DFT results

formula, space group, case, method, result
K2HgO2, #139, "(001) face, terminated by K over O", DFT-r2SCAN, outward relaxation of surface K atoms relative to the slab center -0.01 Å
RbTbSe2, #166, "(10-11) face, terminated by a half-occupied layer of Rb over Se", r2SCAN+rVV10, outward relaxation of surface Rb atoms relative to the slab center 0.21 Å
CuInTiS4, #74, "(011) face, terminated by a half-occupied layer of In over Cu", DFT-r2SCAN, outward relaxation of surface In atoms relative to the slab center 0.36 Å
FeAsS, P21/c, "(001) surface, ending in As over S", DFT-r2SCAN, outward relaxation of surface As atoms relative to the slab center -0.21 Å